compound & measured & method & enthalpy of formation [eV/atom] \\
\hline
B20 cobalt monosilicide & formation enthalpy = -24 kcal/mol (FeSi type) & r²SCAN+rVV10 & -0.50 \\